DFT results

| Formula | Symmetry | System | Functional | Remark | Result | lab value |
|---|---|---|---|---|---|---|
| cubic Nb3Sb2Te5 | I-43m, No. 217 | - | r²SCAN | - | vibrational entropy at 50 K 32 J/(mol K); vibrational entropy at 100 K 117 J/(mol K); vibrational entropy at 200 K 256 J/(mol K); vibrational entropy at 298 K 348 J/(mol K); vibrational entropy at 600 K 518 J/(mol K); vibrational entropy at 1000 K 644 J/(mol K) | - |
| rhombohedral IrNi6 | R-3m, No. 166 | - | PBEsol+DMFT | - | electronic specific heat coefficient 98.63 mJ/(mol K²) | - |
| columbite-type ZnV2O6 | - | - | r²SCAN | - | isochoric molar heat capacity at 50 K 17.1 J/(mol K); isochoric molar heat capacity at 100 K 58.5 J/(mol K); isochoric molar heat capacity at 200 K 126.0 J/(mol K); isochoric molar heat capacity at 298 K 162.9 J/(mol K); isochoric molar heat capacity at 600 K 204.3 J/(mol K); isochoric molar heat capacity at 1000 K 216.9 J/(mol K) | - |
| orthorhombic Sr3CaTe4 | Cmmm, No. 65 | - | r2SCAN+rVV10 | - | vibrational entropy at 50 K 57.6 J/(mol K); vibrational entropy at 100 K 152.0 J/(mol K); vibrational entropy at 200 K 276.0 J/(mol K); vibrational entropy at 298 K 352.8 J/(mol K); vibrational entropy at 600 K 490.4 J/(mol K); vibrational entropy at 1000 K 592.0 J/(mol K) | - |
| orthorhombic Zr2Co2In | Cmmm, No. 65 | - | r²SCAN | - | hull distance 27 meV atom⁻¹; energy of cohesion 4.97 eV/atom; DOS at E_F 0.51 per eV per atom; unrenormalised electronic heat capacity coefficient 6.05 mJ/(mol K²); mass density 7.78 g/cc | - |
| triclinic Cu2PO4 | P-1, No. 2 | - | r²SCAN | - | vibrational entropy at 50 K 15.4 J/(mol K); vibrational entropy at 100 K 44.8 J/(mol K); vibrational entropy at 200 K 99.4 J/(mol K); vibrational entropy at 298 K 144.2 J/(mol K); vibrational entropy at 600 K 242.2 J/(mol K); vibrational entropy at 1000 K 324.1 J/(mol K) | - |
| orthorhombic Hf3Nb3Pt2 | Pmm2, No. 25 | - | PBEsol+DMFT | - | electronic specific heat coefficient 13.368 mJ/(mol K²) | - |
| monoclinic Nd3Pd5Sn5 | C2/m, No. 12 | - | r²SCAN | 4f levels left out | hull distance 11 meV atom⁻¹; DOS at E_F 0.39 per eV per atom; unrenormalised electronic heat capacity coefficient 12.1 mJ/(mol K²); mass density 9.13 g/cc; ΔE_f with SOC -0.831 eV/atom | - |
| orthorhombic BaMn2OTe2 | Imm2, No. 44 | - | harmonic phonons (r2SCAN+rVV10, with PBEsol+U's Born charges) | - | edge wavenumber ratio ν_high/ν_low for the first gap in the r2SCAN lattice vibration spectrum (1 in the absence of a gap) 1.17; phonon zero-point energy computed with the r2SCAN functional 30.8 meV atom⁻¹; r2SCAN vibrational entropy at 298 K 226.8 J/(mol K); harmonic heat capacity C_V at 298 K (r2SCAN) 138.6 J/(mol K) | - |
| CoSc2O4 | Fd-3m | - | r2SCAN+U | - | vibrational entropy at 50 K 4.2 J/(mol K); vibrational entropy at 100 K 22.4 J/(mol K); vibrational entropy at 200 K 72.8 J/(mol K); vibrational entropy at 298 K 121.1 J/(mol K); vibrational entropy at 600 K 226.8 J/(mol K); vibrational entropy at 1000 K 312.2 J/(mol K) | - |
| monoclinic Ti6C5 | C2/m, No. 12 | - | r2SCAN+DMFT at 600 K with a fixed double counting | - | magnetic-ion character at the poorer band edge in DMFT, set to 0 if gapless or if a wide band determines the gap 0.00 %; electronic heat capacity coefficient by DMFT 6.9 mJ/(mol K²) | - |
| orthorhombic LaZn2Ga4 | Cmmm, No. 65 | - | r²SCAN | - | hull distance 101 meV atom⁻¹; energy of cohesion 2.93 eV/atom; DOS at E_F 0.34 per eV per atom; unrenormalised electronic heat capacity coefficient 5.67 mJ/(mol K²); mass density 6.81 g/cc | - |
| fluorite-type CoSi2 | Fm-3m, No. 225 | -3% strain applied along the [111] axis | PBEsol+DMFT | - | electronic specific heat coefficient 2.583 mJ/(mol K²) | unstrained CoSi2 (Fm-3m): Sommerfeld coefficient 3.69 mJ/(mol K²) (low-temperature specific heat) |
| tetragonal Ti8CoZn3 | P4/mmm, No. 123 | - | PBEsol+DMFT | - | electronic specific heat coefficient 32.41 mJ/(mol K²) | - |
| trigonal Co2Ga2Ge | P-3m1, No. 164 | - | PBEsol+DMFT | - | electronic specific heat coefficient 9.770 mJ/(mol K²) | - |
| orthorhombic Co2Pt8Be7Ga3 | Pmmm, No. 47 | - | PBEsol, quasi-harmonic to first order, at constant pressure, with the electrons' part, if any | - | isobaric heat capacity C_p at 300 K (PBEsol) 450 J/(mol K) | - |